Compound; Symmetry; Method; Entropy at 298.15 K [J/(mol K)]
WMoRh2; P4/mmm; DFT (PBEsol); 128.96